Simulation summary

At the r²SCAN level, MnB₃ in No. 12 (remark: other calculations of this phase find no net moment) shows a net magnetic moment per f.u. of 1.52 μ_B.
According to r²SCAN, CsBaPtAu in F-43m has a total magnetic moment per formula unit of 0.00 μB.
At the r²SCAN level, BaSr₂Zr₂O₇ in No. 139 shows a magnetic moment of 0.00 μB/formula unit.
At the LAK level, CrMnPGe in No. 8 (remark: doubtful) shows a total magnetic moment per formula unit of 0.00 μB.
At the r2SCAN+U level, FeVF₅ in No. 136 shows a total magnetic moment of 0.00 μB per formula unit.
According to PBEsol, Co₆PtMn in No. 123 (remark: doubtful; another spin order may be lower) has a total spin moment of 10.22 μB/formula unit.
According to PBE, BaMnSbBi in No. 139 has a total magnetic moment of 0.00 μB/formula unit.
According to r²SCAN, Zr₂Co₃Si in No. 166 has a total magnetic moment of 0.00 μB per formula unit.
At the r²SCAN level, MgTi₂Rh₄Pd₅ in No. 123 shows a total magnetic moment of 0.00 μB/formula unit.
At the r2SCAN+D4 level, SbICl₂ in No. 62 shows a net magnetic moment of 0.00 μB per formula unit.
At the r2SCAN+rVV10 level, SiTeO₅ in No. 19 shows a total spin moment per formula unit of 0.00 μB.
At the WC level, Cu₂Mn₂PAs in No. 99 shows a magnetic moment of 0.02 μB per formula unit.
According to r²SCAN, Tm2GeO5 in Pnma (remark: 4f moments left out) has a net moment per formula unit of 0.00 μB.
According to BLYP, Zr₆Cr₃Ir₂Pt in No. 65 (remark: another spin order may be lower) has a total magnetic moment per formula unit of 2.31 μB.
At the PBE level, Li₇Al in No. 229 shows a magnetic moment per formula unit of 0.00 μB.
According to HSE06, Ga₂Al₂GeO₈ in No. 12 has a net magnetic moment of 0.00 μB per formula unit.